Computed values

r2SCAN run on AgZnPS4 in Pna21 finished: C11 = 65.3 GPa, C12 = 31.0 GPa, C13 = 20.0 GPa, C22 = 69.6 GPa, C23 = 25.6 GPa, C33 = 85.6 GPa